Simulation summary

DFT (PBEsol) predicts that LaAlSi (space group I41md) has a cell volume V (12 atoms) of 266.8 Å³.
BLYP predicts that Ni2Si (dinickel silicide) (space group Pnma) (remark: it relaxed far from the starting structure) has a volume of the unit cell (12 atoms) of 143.5 Å³.